DFT results

According to PBEsol, a sheet of Ga6SeS5 (remark: doubtful: it includes the strain energy of another functional's geometry) has a mixing enthalpy ΔH_mix with respect to GaSe and GaS in the same 2D structure of 2.038 meV/atom.